Computed values

## HfRu(100) (Pm-3m)/C(100) (Fd-3m) junction, coincidence cell 2
r2SCAN+rVV10 results
minimum interfacial distance: 2.15 Å
interfacial dipole energy: -1.57 eV

## Ba4YMn3O12 (R-3m), at 300 K
r2SCAN+U results
phonon thermal conductivity (κ_ph): 2.0 W/(m·K)
lattice thermal conductivity κ_pure of isotopically pure material: 2.0 W/(m·K)
κ_L at 100 nm grain size: 1.8 W/(m·K)
phonon thermal diffusivity D_ph: 0.83 mm²/s
C_V/V: 2.42 MJ/(m³ K)
heat-capacity-weighted anharmonic linewidth (% of frequency): 2.3